{"formula": "ZrMgBaSe4", "sg": "P4/nbm", "xc": "DFT-HSE06", "lowest optical phonon at the zone centre (negative if imaginary) [cm⁻¹]": 35.72}
{"formula": "magnesium sesquicarbide", "sg": "C2/m", "case": "+3% biaxial strain parallel to (100)", "xc": "WC", "lowest optical phonon at the zone centre (negative if imaginary) [cm⁻¹]": 202.0}
{"formula": "Si2CN4", "sg": "Aea2", "case": "-1% biaxial strain parallel to (001)", "xc": "DFT-PBEsol", "lowest optical phonon at the zone centre (negative if imaginary) [cm⁻¹]": 71.65, "mean electronic relative permittivity": 3.566, "long-wavelength refractive index (mean over directions)": 1.888}
{"formula": "K2AgIrCl6", "sg": "P-3m1", "case": "+1% uniaxial strain along [1-100]", "xc": "DFT-PBEsol", "lowest optical phonon at the zone centre (negative if imaginary) [cm⁻¹]": -30.43}